## monoclinic NiCoTe$_{2}$O$_{6}$ in No. 5
r²SCAN+U results
bulk modulus: 49 GPa

## tetragonal GaCu$_{2}$AgS$_{4}$ in No. 121
PBEsol+DMFT results
calculated band gap: 0.0 eV

## orthorhombic HgSnPb$_{2}$Te$_{4}$ in No. 65
r2SCAN results
formation energy: -0.3 eV per atom

## monoclinic Tl$_{3}$NaTe$_{2}$ in No. 12
r²SCAN+rVV10 results
band centre from the valence band top (filled shells, Te 5p): -1.86 eV

## rhombohedral NaK$_{4}$Rb$_{3}$Br$_{8}$ in No. 166
r²SCAN+rVV10 shifted to the HSE06 gap results
refractive index at long wavelengths: 1.62
electronic permittivity: 2.61
refractive index at 589 nm: 1.64
birefringence at long wavelengths: 0.000
birefringence at 589 nm: 0.000
Abbe number: 38

## NZP-type BaZr$_{4}$P$_{6}$O$_{24}$, Zr-on-Ba antisite defect
r²SCAN with HSE06 band edges results
remark: further charges may be stable
emission width at 300 K (hole capture at charge +1): 0.77 eV

## monoclinic Tm$_{2}$Na$_{2}$B$_{2}$TeO$_{10}$ in No. 14
r2SCAN results
remark: 4f levels left out
calculated least direct gap slope with log volume: -3.59 eV
hydrostatic bulk modulus: 114 GPa

## orthorhombic PdMn$_{2}$ in No. 62
r2SCAN results
formation energy: -0.3 eV per atom